DFT results

G0W0 from r2SCAN gives perovskite KTO a calculated direct–fundamental quasiparticle gap difference (G₀W₀, electron–hole interaction neglected) of 0.71 eV.